DFT results

At the DFT-r2SCAN level, Co₂ZrIn (#194) shows a cell volume of 128.9 Å³, a number of atoms in the cell of 8 and a volume per atom of 16.11 Å³.
According to DFT-HSE06, V₅Pt (#65) has a unit cell volume (Z = 2) of 158.3 Å³.
At the DFT-PBEsol level, ZrWSi (#189) shows a unit cell volume (Z = 3) of 147.9 Å³.
At the DFT-HSE06 level, BaGe₂O₅ (#64) shows a conventional cell volume of 787.8 Å³ and a number of atoms in the cell of 64.
At the DFT-PBEsol level, Ta₃Ir₅ (#38) shows a unit cell volume (Z = 2) of 242.6 Å³.
According to DFT-r2SCAN, MgZnPb₂As₄ (#82) has a unit cell volume of 446.8 Å³ and a number of formula units Z of 2.
At the PET-OMat-S (machine-learned potential) level, Ga₄AlB₃Sb₈ (#25) shows a volume of the conventional unit cell of 405.0 Å³, a number of formula units Z of 1 and a volume per atom of 25.31 Å³.
At the DFT-r2SCAN level, FeCo (#166) (remark: doubtful: it relaxed to a cell whose proportions differ from the given one's by over 8%) shows a conventional cell volume (hexagonal axes, Z = 3) of 69.16 Å³ and a volume per atom of 11.53 Å³.
At the DFT-r2SCAN level, Sc₃Ti₂Pt₃ (#193) shows a unit cell volume of 292.2 Å³ and a number of formula units Z of 2.
According to CHGNet 0.3.0 (machine-learned potential), SrCO3 (R32) has a cell volume (hexagonal axes, 15 atoms) of 224.9 Å³.
At the SevenNet-l3i5 (machine-learned potential) level, WRuNi₂ (#65) shows a unit-cell volume (8 atoms) of 103.1 Å³.
According to DFT-PBEsol, Cr₃Si (#223) has a unit cell volume (8 atoms) of 89.41 Å³.
At the DFT-PBEsol level, Ni4BGe (P4/mmm) shows a cell volume of 66.78 Å³ and a number of atoms in the cell of 6.
According to r2SCAN+rVV10, bertrandite (Be₄Si₂O₇(OH)₂) has a conventional cell volume (Z = 4) of 595.0 Å³ and a volume per atom of 8.750 Å³.
According to OFR2, CoAsS (Pmn21) has a cell volume of 86.90 Å³ and a number of formula units Z of 2.
At the DFT-r2SCAN level, Rb₂PtF₅ (#123) shows a volume of the conventional unit cell of 156.8 Å³ and a number of atoms in the cell of 8.
At the r2SCANh level, KHI₂ (#58) shows a volume of the unit cell of 329.0 Å³ and a number of atoms in the cell of 8.
At the DFT-r2SCAN level, MgCr₂Pt₉ (#123) shows a unit cell volume (Z = 1) of 179.0 Å³.
At the DFT-r2SCAN level, Be3MgSeTe3 (R3m) shows a unit cell volume (hexagonal axes, Z = 3) of 569.4 Å³.
At the DFT-r2SCAN level, HfCo₂Si₂ (#139) shows a unit cell volume of 130.4 Å³, a number of formula units Z of 2 and a volume per atom of 13.04 Å³.
According to r2SCAN+rVV10, Ba₂BiNbO₆ (#38) has a cell volume V of 332.5 Å³ and a number of formula units Z of 2.
According to DFT-PBEsol, ordered Ge₀.₅Si₀.₅O₂ (#65) has a unit cell volume of 103.5 Å³ and a number of atoms in the cell of 12.
At the DFT-r2SCAN level, TaAu₂ (#71) shows a volume of the unit cell of 102.8 Å³ and a number of atoms in the cell of 6.
At the DFT-HSE06 level, Ca₂ZnGa (#225) shows a unit-cell volume of 400.4 Å³ and a number of formula units Z of 4.